Simulation summary

r²SCAN predicts that intermetallic Sc7Rh2Bi2 (Imm2, #44) has a formation energy of -0.67 eV per atom.
r²SCAN predicts that the molybdenum nitride Mo3N (Amm2, #38) has a formation energy of -0.19 eV per atom.
r2SCAN+U+rVV10 predicts that the thallium silver cobalt bromide TlAgCo2Br6 (C2/c, #15) has a formation energy of -0.65 eV per atom.
r²SCAN gives intermetallic Ti2RuIr (P4/mmm, #123) a formation energy of -0.86 eV per atom.
r2SCAN+U gives the lanthanum iron tungsten oxide LaFeWO6 (Pc, #7) a formation energy of -2.52 eV per atom.
r²SCAN predicts that intermetallic Ca2Mg12Ga7 (P-3, #147) has a formation energy of -0.23 eV per atom.
vdW-DF2 predicts that alpha-Bi2O3 (P21/c) has a formation energy of -1.39 eV per atom. As measured, it has a formation enthalpy of -573.9 kJ/mol, or -1.19 eV/atom.
r2SCAN+D3(BJ) predicts that CSe2 (Pnma, #62) has a formation energy of 0.66 eV per atom.
DFT-LDA gives Tl2Pt3SeS (R3m, #160) (remark: doubtful: it includes the strain energy of another functional's geometry) a formation energy of -0.25 eV per atom.
r2SCAN+rVV10 gives Ca2BN (C2/m, #12) a formation energy of -0.85 eV per atom.
r²SCAN gives intermetallic MnPdZn2 (I4/mmm, #139) a formation energy of -0.37 eV per atom.
r²SCAN predicts that intermetallic TiCoIrZn (F-43m, #216) has a formation energy of -0.55 eV per atom.